r2SCAN gives a Re_{W} center in glassy O0.75W0.25 (mean of the individual site values) (remark: the same calculation in HSE06 failed its lab check; a learned potential made the glass) a transition level above valence band (+1/0) of 2.02 eV, a transition level above valence band (0/-1) of 2.56 eV, a transition level above valence band (-1/-2) of 2.64 eV and a transition level above valence band (0/-2) of 2.60 eV.
r2SCAN with HSE06 band edges predicts that a Ti_{Nb} center in baddeleyite-type NbON has a transition level above valence band (0/-1) of 0.59 eV and a transition level below conduction band (0/-1) of 2.17 eV.
r2SCAN gives the Ba_{Hf}–Al_{Hf} center in monoclinic HfO2 (space group P2_1/c, #14) (remark: the host may rearrange around Al_Hf–Ba_Hf(0); the host may rearrange around Al_Hf–Ba_Hf(-1)) a transition level above valence band (0/-1) of 0.26 eV.
HSE06 predicts that an Ag_{In} center in chalcopyrite AgInSe2 (space group I-42d, #122) has a transition level above valence band (-1/-2) of 0.78 eV and a transition level below conduction band (-1/-2) of 0.15 eV.
r2SCAN+rVV10 with HSE06 band edges gives a Te_{I} center in SiS2-type BeI2 a transition level above valence band (+1/0) of 0.73 eV, a transition level below conduction band (+1/0) of 4.05 eV, a transition level above valence band (0/-1) of 2.17 eV and a transition level below conduction band (0/-1) of 2.61 eV.
DD-RSH-CAM gives a Zr_{Si} center in hafnon (HfSiO4) a transition level above valence band (0/-1) of 7.70 eV, a transition level below conduction band (0/-1) of 1.22 eV, a transition level above valence band (-1/-2) of 7.72 eV and a transition level below conduction band (-1/-2) of 1.19 eV.
HSE06 predicts that an Al_{Mg} center in Mg5(BO3)3F (space group Pnma, #62) (Wyckoff 4c, x = 0.08, y = 0.25, z = 0.0) has a transition level above valence band (+1/-1) of 6.32 eV and a transition level below conduction band (+1/-1) of 0.95 eV.
DD-RSH-CAM gives Se vacancy in Ge2As2Se5 (space group P-3m1) (site 2d at 1/3 2/3 0.41) (remark: further charges may be stable; By its imaginary polar vibration the perfect crystal would distort at 0 K, and these numbers are for the undistorted form) a transition level above valence band (+2/0) of 0.31 eV and a transition level below conduction band (+2/0) of 0.31 eV.